ordered Hf$_{0.875}$Zr$_{0.125}$O$_{2}$ (space group No. 119) by r2SCAN => magnetic moment per atom 0.00 μB per atom
CaYAlO$_{4}$ (space group No. 63) by r2SCAN => magnetic moment per atom 0.00 μB per atom
MoPt$_{2}$Se$_{4}$Te$_{2}$ (space group No. 12) by rVV10 => magnetic moment per atom 0.26 μB per atom
La$_{4}$ZnSi$_{3}$ (space group No. 25) by r2SCAN => magnetic moment per atom 0.00 μB per atom
SrCa$_{3}$Mn$_{8}$O$_{16}$ (space group No. 11) by r²SCAN+U => magnetic moment per atom 0.00 μB per atom
CaSc$_{2}$O$_{3}$ (space group No. 71) by r2SCAN => magnetic moment per atom 0.00 μB per atom
Fe(10$\bar{1}$0) surface (space group No. 191), thickness t = 7.8 Å by PBEsol (remark: doubtful) => magnetic moment per atom 0.83 μB per atom
Ba$_{2}$Sr$_{2}$Pd$_{3}$ (space group No. 12) by r2SCAN => magnetic moment per atom 0.04 μB per atom